SrSe [P63/mmc] was studied in DFT (r2SCAN), where its volume of the unit cell (Z = 2) equals 124.3 Å³ and its volume per atom equals 31.06 Å³.

MoPt2 [Immm] was studied in optB88-vdW, where its volume of the unit cell equals 92.86 Å³ and its number of formula units Z equals 2.

BiSnSbTe<sub>4</sub> [C2/m] was studied in rev-vdW-DF2, where its volume of the unit cell (28 atoms) equals 933.5 Å³.

Within DFT (PBEsol), Sn<sub>8</sub>AuPd [C222] is found to have a volume of the unit cell (Z = 2) of 484.2 Å³.

Al<sub>13</sub>O<sub>20</sub> [C2/m] was studied in DFT (r2SCAN), where its volume of the unit cell (66 atoms) equals 629.0 Å³ and its volume per atom equals 9.530 Å³.

Within PET-OMATPES (a learned potential that was trained on r2SCAN), at its own relaxed structure and not DFT's, Tl<sub>2</sub>Te [C2/c] is found to have a volume of the unit cell (Z = 44) of 4584 Å³.

GePbC [P3m1] was studied in PET-OMAD-S (machine-learned potential), where its volume of the unit cell (6 atoms) equals 115.2 Å³.

CrCu<sub>2</sub>Ba<sub>2</sub>F<sub>12</sub> [P-1] was studied in r2SCAN+U, where its volume of the unit cell equals 226.6 Å³ and its number of atoms in the cell equals 17.

Mn<sub>3</sub>CuO<sub>8</sub> [R-3m] was studied in r2SCAN+U, where its volume of the unit cell (hexagonal axes) equals 395.3 Å³ and its number of formula units Z equals 3.

Zr2GeSiO8 [I-4] was studied in AM05, where its volume of the unit cell equals 243.9 Å³, its number of formula units Z equals 2 and its volume per atom equals 10.16 Å³.

ZrYAs<sub>2</sub> [R-3m] was studied in DFT (r2SCAN), where its volume of the unit cell (hexagonal axes) equals 266.8 Å³ and its number of atoms in the cell equals 12.

Within DFT (r2SCAN), GaAlBN3 [P3m1] is found to have a volume of the unit cell of 55.72 Å³ and a number of formula units Z of 1.

CaSr<sub>2</sub>O<sub>3</sub> [P-3m1] was studied in r2SCAN+rVV10, where its volume of the unit cell equals 95.04 Å³ and its number of formula units Z equals 1.

ULi<sub>4</sub>O<sub>5</sub> [I4/m] was studied in hybrid DFT (HSE06), where its volume of the unit cell equals 198.2 Å³, its number of atoms in the cell equals 20 and its volume per atom equals 9.910 Å³.

ZrMgLa<sub>2</sub>O<sub>6</sub> [Fm-3m] was studied in DFT (r2SCAN), where its volume of the unit cell equals 520.8 Å³, its number of atoms in the cell equals 40 and its volume per atom equals 13.02 Å³.

Within vdW-DF2, CaLaGa4 [Imm2] is found to have a volume of the unit cell of 297.7 Å³ and a number of atoms in the cell of 12.